Computed values

Q: What does HISS+SOC give for PdCuZnAl in P4mm?
A: The calculated energy gap is 0.00 eV.

Q: What does r2SCAN meta-GGA give for cubic YPt4Ge12 in Im-3?
A: The wavelength at the reflectance minimum is 600 nm and the reflectance at the dip is 45 %.

Q: What does r2SCAN meta-GGA give for the (10-11) face of rhombohedral Nb2Ru3Ge2 in R3m (a half-occupied layer of Ge termination above Nb)?
A: The vacuum work function is 3.75 eV.

Q: What does DFT-LDA give for trigonal Cs3AgMoWO8 in P3m1?
A: The calculated energy gap is 3.49 eV.

Task: estimate the DSH result for triclinic C14H14B2N2O12Pt in P-1 (pressurized to 6 GPa).
Answer: calculated minimum vertical band gap 4.408 eV

Task: estimate the r2SCAN+rVV10 shifted to the HSE06 gap result for monoclinic K2NdTmS4 in P2/m.
Answer: n(589 nm, E ⊥ ab) 2.18, n (E ∥ b, λ = 589 nm) 2.31 and refractive index for 589 nm light polarised parallel to the a-axis 2.32

Task: estimate the HSE06 hybrid DFT result for a N–Ti defect pair (NO–TiGa) in beta-Ga2O3 in C2/m.
Answer: E_bind for Fermi energy at mid-gap (energy cost of separating the pair) 0.17 eV, E_bind for Fermi energy at the conduction band edge (energy cost of separating the pair) -0.11 eV and E_bind for neutral pair from neutral constituents (energy cost of separating the pair) 1.60 eV

Q: What does r2SCAN meta-GGA give for rhombohedral Li4SmDy3S8 in R-3m?
A: The E_form is -2.11 eV atom⁻¹.

Task: estimate the HSE06 hybrid DFT result for monoclinic Lu2Mo4O15 in P21/c.
Answer: calculated smallest valence-to-conduction band separation at the same k-point 4.84 eV and calculated electronic band gap Eg with SOC included 4.74 eV

Q: What does r2SCAN+rVV10 give for tetragonal BaMn2Bi2 in I4/mmm (at 300 kelvin)?
A: The median heat-carrier MFP is 12 nm, the median group speed of heat-conducting phonon modes is 1.3 km/s and the τ_median of heat-conducting phonons is 10 ps.

Q: What does r2SCAN+rVV10 give for RhClF8 in P-1?
A: The cell volume per atom is 13.4 Å³/atom.

Task: estimate the r2SCAN shifted to the HSE06 gap result for rhombohedral Na4CePu3S8 in R-3m.
Answer: calculated E_onset − Eg 0.02 eV, direct absorption onset at α = 10 μm⁻¹ 3.06 eV, direct absorption coefficient at 589 nm 0.00 per μm and ideal solar cell efficiency η (thickness L = 0.5 μm, direct absorption) 12.7 %

Q: What does rVV10 give for CaIrO3 in Cmcm?
A: The E_form is -1.92 eV atom⁻¹.

Q: What does mTASK give for rhombohedral RbCrC2O6 in R-3?
A: The maximum spin magnetic moment on a single atom is 3.129 Bohr magnetons.

Q: What does PBE0 give for Ga on Ge's site next to Ga on Ge's site in rutile GeO2 in P42/mnm?
A: The acceptor ionization energy (-/0) is 0.68 eV and the (2-/-) level relative to the valence band maximum is 1.18 eV.

Q: What does r2SCAN+D3(BJ)-ATM give for NaBC in P63/mmc (+3% biaxial strain in the (0001) plane)?
A: The minimum optical phonon frequency ω_min at the Γ point (imaginary modes negative) is 162.6 cm^-1, the average high-frequency dielectric constant is 8.036 and the orientationally averaged refractive index in the long-wavelength limit is 2.835.

Q: What does r2SCAN+rVV10 give for Pnma PdSi(111) on P-3m1 PtSe2(0001)?
A: The ideal work of separation (W_sep) is 0.997 J m-2, the minimum atom–atom distance between film and substrate is 2.41 angstrom and the contact potential difference Φ(PdSi) − Φ(PtSe2) is -0.486 eV.

Task: estimate the r2SCAN with HSE06 band edges result for O vacancy in Ca2ZrO4 in Pbam (site 4g at 0.23 0.04 0) (remark: further charges may be stable).
Answer: unpaired-spin count for q = +2 0.00, unpaired-spin count for q = +1 1 and unpaired-spin count for q = 0 0.00

Q: What does r2SCAN+rVV10 give for tetragonal Cs2KNp2S7 in I4/mmm?
A: The net magnetization is 0.00 Bohr magnetons per atom.

Task: estimate the r2SCAN meta-GGA result for trigonal Pt3Al2 in P-3m1.
Answer: Pt 5d partial density of states at the Fermi level per eV per Pt atom 0.59 and Al 3p partial density of states at the Fermi level per eV per Al atom 0.36

Task: estimate the r2SCAN+U result for hematite (Fe2O3).
Answer: Fe c-axis RMS displacement at 298 K 0.066 angstrom, u_rms of Fe perpendicular to c at 298 K 0.062 angstrom, O c-axis RMS displacement at 298 K 0.073 angstrom and u_rms of O perpendicular to c at 298 K 0.068 angstrom

Task: estimate the r2SCAN+U result for cubic AcCrO3 in Pm-3m.
Answer: energy above the convex hull 0.0 meV/atom, crystallographic density Dx 8.88 g/cm^3 and ΔHf (incl. SOC) -3.190 eV atom⁻¹

Q: What does r2SCAN meta-GGA give for monoclinic Na2Si2O5 in P21/c (at 600 kelvin)?
A: The v_median of heat carriers along the axis of largest κ is 2.5 km/s and the median lifetime of the phonons responsible for heat conduction along the easiest heat-flow direction is 1.5 ps.

Q: What does r2SCAN+rVV10 give for Sr6N2Te3 in R-3c?
A: The electron band mass is 0.54 m_0.